| Formula | Symmetry | Theory | Remark | Magnetic moment [μB/formula unit] |
|---|---|---|---|---|
| AlGaCo6B6 | Cmcm, orthorhombic | r²SCAN | the magnetic order is undecided | 0.00 |
| RbFeSe2O7 | R-3m, rhombohedral | r2SCAN+U | - | 0.00 |
| Fe5S4 | I4/m, tetragonal | r2SCAN+rVV10 | another spin order may be lower | 16.72 |
| AcNaCs2I6 | Pmc2_1, orthorhombic | r2SCAN+rVV10 | - | 0.00 |
| Mo4KSe2S6 | P-1, triclinic | r²SCAN | - | 0.00 |
| TiCoSr4O8 | Cmmm, orthorhombic | r2SCAN+U | - | 0.00 |
| Ni6PdFe | P4/mmm, tetragonal | GGA-PBEsol | - | 6.65 |
| Li3NbO4 | P3121 | r²SCAN | - | 0.00 |
| Ga6MnAg8GeO8S8 | P1, triclinic | r2SCANh | the magnetic order is undecided | 5.00 |
| MgPd | P4/mmm | r²SCAN | - | 0.00 |
| thortveitite-type magnesium pyroarsenate | - | r²SCAN | - | 0.00 |
| CoFCl | P2_1/m, monoclinic | sX-LDA | another spin order may be lower | 3.0 |
| TlKSe | P2_1/m, monoclinic | r²SCAN | - | 0.00 |
| YAl3C3 | P63/mmc | r2SCAN+rVV10 | - | 0.00 |
| NbVS4 | P-6m2, hexagonal | GGA-PBEsol | another spin order may be lower | 0.92 |
| Cu12As4S13 | I-43m | r²SCAN | - | 1.76 |
| Co7Fe | P-6m2, hexagonal | r²SCAN | - | 14.88 |
| HfCrCN | Cm, monoclinic | WC | - | 0.00 |
| Ni3Pt2CoFe2 | Pmm2, orthorhombic | PW91 | another spin order may be lower | 10.33 |
| Re3S4Br | P-1, triclinic | r2SCAN+rVV10 | - | 0.00 |
| Pu2LaCs3Te6 | C2/m, monoclinic | r2SCAN+rVV10 | - | 0.00 |
| PbNaCs2F6 | Fm-3m, cubic | r²SCAN | - | 0.00 |
| Pd2PtMn3 | P4/mmm, tetragonal | LDA | not the ground state | 12.95 |
| YCsSe4 | P4/nbm, tetragonal | r2SCAN+rVV10 | - | 0.00 |
| AgMnBaAs2 | I-4m2, tetragonal | r²SCAN | - | 4.0 |
| GdTe2 | P4/nmm | PBEsol+SOC | other calculations of this phase find no net moment | 6.86 |
| ScGaO | P21/c | r²SCAN | - | 0.00 |
| AlCu3S4 | P-43m, cubic | r2SCAN+rVV10 | - | 0.00 |
| SnRhNiMn | F-43m, cubic | GGA-PBE | - | 4.35 |
| PuK2RbBr6 | P2_1/c, monoclinic | r2SCAN+U | - | 5.0 |
| Ta2VSn | Ama2 | r²SCAN | - | 0.00 |
| ZrCrGe | P-62m | MS-PBEl | - | 1.73 |